Calculated properties

P-type conduction in monoclinic Ga2Te2Se in Cc was studied in r²SCAN + SOC, where its Seebeck coefficient at room temperature and a carrier concentration of 1e+18 cm⁻³ equals 414 μV K⁻¹, its Seebeck coefficient at room temperature and a carrier concentration of 1e+19 cm⁻³ equals 230 μV K⁻¹, its Seebeck coefficient at room temperature and a carrier concentration of 1e+20 cm⁻³ equals 104 μV K⁻¹ and its Seebeck coefficient at room temperature and a carrier concentration of 1e+21 cm⁻³ equals 39 μV K⁻¹. cubic Cs2NaVCl6 (cesium sodium vanadium chloride) in Fm-3m (at a temperature of 300 K) was studied in r²SCAN+U+rVV10, where its cubic anharmonic force as a percentage of the harmonic force at classical thermal displacements equals 23, its percentage contribution of four-phonon processes to the scattering of heat-carrying phonons equals 17 and its coherence contribution to lattice thermal conductivity in percent equals 15. cubic Ti-Pt compound Ti3Pt in Pm-3n (under +1.5% shear between [110] and [001]) was studied in MEAM (force field), where its strain energy equals 0.394 meV/atom and its shear component of the stress tensor equals 0.512 GPa. Within r2SCAN, tetragonal ScHf4NbSi4 (scandium hafnium niobium silicide) in P4/m is found to have an ωp of 3.10 eV, an RMS Fermi velocity of 3.24 ×10⁵ m/s, a resistivity–mean free path product (ρλ) of 18.3 ×10⁻¹⁶ Ω m², a lowest Drude plasma frequency of 3.08 eV, a ħω_p (max) of 3.12 eV and a ρ0λ along the best axis of 17.8 ×10⁻¹⁶ Ω m². triclinic Co(CH4N2S)2(SCN)2 in P-1 was studied in r²SCAN+rVV10, where its highest phonon frequency ω_max equals 3557 1/cm, its ωLO,max at Γ equals 3557 1/cm, its average phonon frequency equals 945 1/cm, its Debye temperature from the mean phonon frequency equals 1813 K, its max. phononic bandgap width equals 1245 1/cm and its E_ZPE equals 175.8 meV/atom. Within r2SCAN, orthorhombic Y-Pd-Ga compound YPdGa4 in Cmcm is found to have an intensity reflection coefficient at 450 nm of 63 %, an intensity reflection coefficient at 550 nm of 64 %, an intensity reflection coefficient at 633 nm of 66 % and an intensity reflection coefficient at 650 nm of 66 %. orthorhombic La4SnCBi in Cmcm was studied in r2SCAN, where its N_6p(EF) of Bi in states/(eV·Bi atom) equals 0.060. Within vdW-DF3-opt1, the (100) surface plane of tetragonal Zr4NbN4 (zirconium niobium nitride) in I4/m (thickness t = 3.5 Å) is found to have a N(E) within ~0.2 eV of EF of 0.880 states/eV per atom.